Task: estimate the SevenNet-0 (machine-learned potential) result for RuWTa2 [Fm-3m, No. 225].
Answer: lowest zone-center optical phonon frequency (negative if imaginary) 71.86 cm^-1

Q: What does DFT-PBEsol give for CdPb2S3 [Immm, No. 71] (remark: doubtful)?
A: The electron effective mass m* is 0.19 m_e.